1. non-crystalline Hf₀.₇₆Y₀.₁₈La₀.₀₆O₁.₂₇₆N₀.₄₀₃: r2SCAN+rVV10 (remark: a learned potential made the glass) density 8.59 g/cm³
2. tetragonal Cs₄HgCdSn₂ (space group P4₂/m): r2SCAN+rVV10 density 4.86 g/cm³, energy above competing phases 44 meV/atom, cohesive energy 1.81 eV/atom
3. monoclinic Cs₂Sb₂(O₂)F₁₀ (space group P2/m): r2SCAN+rVV10 density 4.24 g/cm³, energy above competing phases 98 meV/atom, cohesive energy 3.85 eV/atom
4. orthorhombic ordered BeTe₀.₂₅Se₀.₇₅ (space group Pmn2₁): r2SCAN meta-GGA density 4.49 g/cm³, energy above competing phases 30 meV/atom, cohesive energy 3.92 eV/atom
5. tetragonal TaNi₅Cu₂ (space group I4/mmm): r2SCAN meta-GGA density 10.89 g/cm³, energy above competing phases 22 meV/atom, cohesive energy 5.02 eV/atom, states at Fermi level 0.49 per eV per atom
6. MnMoF6 (space group R-3): r2SCAN+U density 3.90 g/cm³
7. tetragonal YOs₂Ge₂ (space group I4/mmm): GGA-PBEsol density 11.71 g/cm³, energy above competing phases 67 meV/atom, states at Fermi level 0.61 per eV per atom
8. non-crystalline 50SiO₂–39CaO–11MgO (mol%): r2SCAN+rVV10 (remark: a learned potential made the glass) density 2.783 g/cm³, Young's modulus 77.417 GPa, mean coordination of the cations 4.971, mean bond length 2.050 Å, formation energy -3.175 eV/atom